non-crystalline AsSe (atomic ratio As:Se = 16:84); r2SCAN+rVV10 (remark: a learned potential made the glass); harmonic heat capacity (500 K): 0.313 J/(g K); harmonic heat capacity (600 K): 0.315 J/(g K)
BaB6 (space group Pm-3m); r²SCAN; elastic constant C11: 395 GPa; elastic constant C12: 26.8 GPa; elastic constant C13: 26.8 GPa; elastic constant C33: 395 GPa
PH3 (phosphine) (space group Ama2); r2SCAN+D3(BJ); volume: 13.6 Å³/atom
NiSiP (space group F-43m); LDA; energy of formation: -0.21 eV/atom
BaSiH6 (space group Fm-3m); PBEsol; shear modulus (Hill average): 10.16 GPa; Young's modulus (Hill average): 26.97 GPa; elastic constant C11: 64.53 GPa; elastic constant C12: 6.77 GPa; elastic constant C44: 4.13 GPa
MgTi2O5 (magnesium dititanate) (space group Cmc2_1); r²SCAN; electronic permittivity: 4.89; ionic permittivity: 27.9; refractive index: 2.21; birefringence: 0.123; reflectance below the gap: 0.142; electronic polarisability: 12.2 Å³ per formula unit; vs expt.: MgTi2O5 (Cmcm): refractive index = 2.23 (at 589 nm, greatest principal value)
Ag2S (silver sulfide) (space group Cmcm), element: Ag, temperature: 600, vacancies: 0; PET-MAD corrected by r2SCAN, by classical dynamics; log tracer diffusion coefficient of Ag (or its upper limit) at 600 K in the perfect crystal: -4.79 log₁₀ of cm²/s; log10 of Ag's ionic conductivity (or its upper limit) at 600 K in the perfect crystal, in dynamics under a potential corrected by DFT: 0.53 S/cm
UOBr3 (space group P42/mnm); r2SCAN+rVV10; sizes of spin moments (with spin-orbit coupling, U): 0.86 μB